## TiH₂Br₃ (P6₃/mmc)
r2SCAN+U+rVV10 results
magnetization M: 0.00 Bohr magnetons per atom

## CsZnGaF6 (Imma)
r2SCAN0 results
magnetization M: 0.00 Bohr magnetons per atom

## TaNb₅Sn₂ (P4₂/mcm)
DFT (r2SCAN) results
magnetization M: 0.00 Bohr magnetons per atom

## BaNiPdO₄ (Imma)
r2SCAN+U results
magnetization M: 0.29 Bohr magnetons per atom

## Tl₂Mn₂VSe₄ (C2/m)
DFT (r2SCAN) results
magnetization M: 0.00 Bohr magnetons per atom

## Rb₂RuBrCl₅ (I4mm)
r2SCAN+rVV10 results
magnetization M: 0.00 Bohr magnetons per atom

## ZrCo₅P₂ (Immm)
DFT (r2SCAN) results
magnetization M: 0.00 Bohr magnetons per atom

## Na₃NiSn₃O₈ (R3̄m)
r2SCAN+U results
magnetization M: 0.00 Bohr magnetons per atom